Calculations on the tetragonal TiAl3(001)/tetragonal SnO(001) contact with r2SCAN+rVV10 with HSE06 band edges (remark: this method failed a lab check: a barrier's change between two metals on one substrate) yield an n-type Schottky barrier height of -0.0369 eV and a p-type Schottky barrier height of 0.279 eV.

Calculations on the TaN(11-20) [P-62m]/cubic KZnF3(100) contact with r2SCAN+rVV10 with HSE06 band edges (remark: this method failed a lab check: a barrier's change between two metals on one substrate) yield an n-type Schottky barrier height of 3.40 eV and a p-type Schottky barrier height of 2.97 eV.

With r2SCAN+rVV10 with HSE06 band edges, we obtain for the fcc Al(111)/triclinic In4Sn3O12(001) contact (remark: this method failed a lab check: a barrier's change between two metals on one substrate) an n-type Schottky barrier height of -0.60 eV and a p-type Schottky barrier height of 3.38 eV.

Calculations on the Ti2Ga/GaAs(100) interface with r2SCAN with HSE06 band edges (remark: this method failed its lab check) yield an n-type Schottky barrier height of 0.57 eV and a p-type Schottky barrier height of 0.65 eV.

With r2SCAN+rVV10 with HSE06 band edges, we obtain for the cubic LaSb(100)/cubic ZrO2(111) contact (remark: this method failed a lab check: a barrier's change between two metals on one substrate) an n-type Schottky barrier height of 0.88 eV and a p-type Schottky barrier height of 4.11 eV.

With r2SCAN+rVV10 with HSE06 band edges, we obtain for the fluorite-type PtIn2(110)/cubic BeSe(110) contact (remark: this method failed a lab check: a barrier's change between two metals on one substrate) an n-type Schottky barrier height of 1.33 eV and a p-type Schottky barrier height of 2.01 eV.

With r2SCAN+rVV10 with HSE06 band edges, we obtain for a ZrTe2 contact to GeS monolayer (remark: this method failed a lab check: a barrier's change between two contacts, against spectra) an n-type Schottky barrier height of 1.776 eV and a p-type Schottky barrier height of 0.623 eV.

With r2SCAN+rVV10 with HSE06 band edges, we obtain for the fcc Pt(100)/fluorite-type HgF2(111) contact, coincidence cell 3 (remark: this method failed a lab check: a barrier's change between two metals on one substrate) an n-type Schottky barrier height of 0.0730 eV and a p-type Schottky barrier height of 2.41 eV.